Calculated properties

With PBE0, we obtain for rhombohedral Cd1 Hg1 Se1 Te1 (R3m, No. 160) (constrained to the HgZnSeTe lattice) a computed Eg of 1.06 eV.
With PBE, we obtain for a neutral B vacancy defect (VB) in rhombohedral B1 In1 P1 Sb1 (R3m, No. 160) (relative to the pure elements, supercell of 28 atoms) a defect formation enthalpy ΔHf of 0.52 eV.
With r2SCAN, we obtain for monoclinic La3 Ni1 O6 (P2/m, No. 10) a crystallographic density Dx of 6.39 g/cm^3, a ΔE vs. competing phases of 56 meV per atom and an E_coh of 6.38 eV atom⁻¹.
With PBE, we obtain for hexagonal Ag1 Si1 Sr1 (P-6m2, No. 187) a crystallographic density Dx of 4.87 g/cm^3, a ΔE vs. competing phases of 92 meV per atom, an E_coh of 3.23 eV atom⁻¹ and a Fermi-level density of states of 0.62 per eV per atom.